Calculated properties

ordered Ba0.25Sr0.75O [Cmmm, #65], negative charge carriers (e⁻) by r2SCAN with spin–orbit coupling => (PF/τ)_max (300 K) 9.1 ×10¹⁰ W/(m K² s), (PF/τ)_max (600 K) 28 ×10¹⁰ W/(m K² s), (PF/τ)_max (900 K) 53 ×10¹⁰ W/(m K² s)
CaBiCuS3 [P21/m] by r²SCAN => static dielectric constant 32.9
Mn2FeMoO6 [P1, #1] by r2SCAN+U => theoretical density 5.38 g/cm3, energy above the convex hull of competing phases 68 meV/atom
Ba2TiO4 [I4/mmm] by r²SCAN => G 58 GPa, modulus of elasticity 148 GPa
Rb3Ce2YTe6 [C2/m, #12], at 600 K by r2SCAN+rVV10 => heat-carrier mean free path (median) 7.9 nm, median group velocity of heat-carrying phonons 1.5 km s⁻¹, median relaxation time of heat-carrying phonons 5.2 ps
Ni2CrTi3(PO4)6 [R3, #146] by r2SCAN+U shifted to the HSE06 gap => n(E ⊥ c) at 589 nm 1.84, n (E ∥ c, λ = 589 nm) 1.65
TiNb3O6 [R-3, #148] by r2SCAN+U with spin–orbit coupling (remark: The undoped crystal's own electrons and holes change the coefficient by 10 μV/K or more up to 10¹⁸ per cm³ at 600 K and up to 10²⁰ at 900 K, and the second set's often at heavier doping and lower temperature too. Those values hang on the gap, and on giving electrons and holes the same relaxation time. HSE06 gives these bands a gap of 1.36 eV) => intrinsic Seebeck coefficient at 600 K 131 uV/K, intrinsic Seebeck coefficient at 900 K 99 uV/K
MgScS2 [R-3m, #166], (11-20) surface, 7.2 Å film by WC => E_vac − EF 2.85 eV
RbSrRhF6 [P312, #149] by PBEsol (remark: doubtful) => electron effective mass m* 4.08 m_e
gallium trifluoride (GaF3) [Cmcm, #63], negative charge carriers (e⁻) by HSE06 with spin–orbit coupling => thermopower at 900 K for a doping level of 1e+18 cm⁻³ -548 uV/K, thermopower at 900 K for a doping level of 1e+19 cm⁻³ -351 uV/K, thermopower at 900 K for a doping level of 1e+20 cm⁻³ -167 uV/K
ordered MgS0.5Te0.5 [I-42d, #122], at 3 GPa by r²SCAN => lowest optical phonon frequency at Γ (imaginary shown as negative) 65.78 cm^-1, average κL at 300 K 7.426 W/m-K, in-plane (⊥ c) lattice thermal conductivity at 300 K 7.532 W/m-K, lattice thermal conductivity parallel to c (300 K) 7.214 W/m-K, direction-averaged lattice contribution to the thermal conductivity at 300 K with every element isotopically pure 7.698 W/m-K
RbCuPdF5 [Pnma, #62] by r2SCAN and HSE06 => centre of the most intense infrared absorption band 485 cm^-1, absolute infrared intensity of the most intense band 589 km/mol, total IR intensity 1456 km/mol, highest polar longitudinal optical phonon frequency 579 cm^-1
YZrCu [Cmcm, #63] by r²SCAN => Im ε_inter at ħω = 0.5 eV 69, Im ε_inter at ħω = 0.75 eV 46, Im ε_inter at ħω = 1 eV 30, Im ε_inter at ħω = 1.25 eV 27, Im ε_inter at ħω = 1.5 eV 24, Im ε_inter at ħω = 2 eV 19
MgRhCuIn [F-43m, #216] by r²SCAN => lightness (L*) 74, redness (a*) 6, yellowness (b*) 13, chroma in the CIE L*a*b* colour space 14
LiRh2Si2 [P4/mbm, #127] by r²SCAN => energy below which phonons contribute half of the electrical resistivity at 77 K 7.6 meV
AlMo4S8 [F-43m] by r²SCAN (remark: In frozen waves, with the same functional and other k-points, the mode nearest to the one at 170 cm⁻¹ lies at 156, so that frequency is doubtful) => pressure coefficient of the highest-frequency mode 2.2 cm-1/GPa, mode Grüneisen parameter γ(ω_max) 0.45, minimum Grüneisen coefficient of vibrational modes with wavenumbers of at least 50 cm-1 0.4, bulk modulus of elasticity 98 GPa
NaVBr4 [P-1, #2] by r2SCAN+U+rVV10 => Vzz at the Na nucleus -0.51 ×10²¹ V/m², η of the EFG at Na 0.63, absolute value of the nuclear quadrupole coupling constant of sodium 1.29 MHz, maximum sodium nuclear quadrupole resonance (NQR) frequency 0.685 MHz, Vzz at the V nucleus -7.26 ×10²¹ V/m², η of the EFG at V 0.60
HgIn2UI6 [P1] by r2SCAN+U => valence-band separation Ev1 − Ev2 within the VBM spin channel 0.02 eV
AgV3O8 [C2/m] by r²SCAN => magnetic moment 0.00 Bohr magnetons per atom
Ag2PdPt3S8 [P2/m] by r²SCAN => C11 132 GPa, C12 62.6 GPa, C13 63.9 GPa, C22 155 GPa, C23 64.2 GPa, C33 128 GPa
CrFe3Ni12 [P4/mmm, #123] by r²SCAN => worst-axis ρ0λ 15.9 ×10⁻¹⁶ Ω m², spin polarisation of the current 33 %
Sn2SiSe6 [R-3, #148], on the lattice of Sn2GeSe6 by r2SCAN+D3(BJ) (remark: without LO-TO splitting) => highest optical phonon frequency at Γ 345 cm^-1
NiMnSn2O6 [R-3, #148] by r2SCAN+U (remark: the magnetic order is undecided) => maximum magnetic moment on an individual atom 4.20 Bohr magnetons, magnetisation μ0M 0.00 T, energy of the lowest non-ferromagnetic order relative to the ferromagnetic state -8 meV per magnetic atom
BaMnTeO6 [P312, #149], at 600 K by r2SCAN+U => lattice thermal conductivity (κl) along [100] 4.8 W/m-K, phonon thermal conductivity along b 4.8 W/m-K, κph ∥ c 2.3 W/m-K